Simulation summary

compound	symmetry	system	theory	remark	result
famatinite Cu3SbS4	I-42m	-	r²SCAN	may be too low, without LO-TO splitting	max. phonon frequency 327 1/cm
Ru2Ca4O9 (10-1)	P21/c	O termination above Ca3O, from the bulk band edges	HSE06	-	surface IP 5.24 eV